crystal; space group; system; theory; result
Rb2Sb2STe3; P1; -; DFT (PBEsol); E_f -0.52 eV per atom
zinc-blende SiGe; F-43m; biaxial ε∥ = +2.4%, (111) plane; Tersoff (force field); V/N 22.1 Å³ per atom
ZrAgZn; P6_3/mmc; -; DFT (r2SCAN); "main component Vzz of the EFG tensor at Zr 2.62 ×10²¹ V/m²; EFG asymmetry parameter η at the Zr site 0.00; Zr quadrupolar coupling magnitude 11.1 MHz; position of the highest-frequency peak in the zirconium NQR spectrum 3.34 MHz; main component Vzz of the EFG tensor at Ag 8.58 ×10²¹ V/m²; EFG asymmetry parameter η at the Ag site 0.00"
ScAg3; Pm-3n; -; DFT (r2SCAN); "ωp 2.60 eV; rms band velocity at the Fermi level 8.67 ×10⁵ m/s; ρ0 × λ 63.6 ×10⁻¹⁶ Ω m²"